First-principles data

r2SCAN+rVV10 with dielectric-dependent hybrid r2SCAN band edges run on P-4m2 InGaP2(100) [zincblende (110)] on P-4m2 AlGaAs2(100) [zincblende (110)] (remark: not checked against measurements) finished: valence band offset of the film with respect to the substrate = -0.07 eV, conduction band offset of the film with respect to the substrate = -0.03 eV
r2SCAN+rVV10 and r2SCAN run on Ba4In2Se2S5 (P4/mbm) finished: Fröhlich α (electrons) = 1.53, e⁻ polaron binding energy = 42 meV, polaron effective mass m*p (electron) = 0.50 mₑ, ⟨ħω_LO⟩ = 27 meV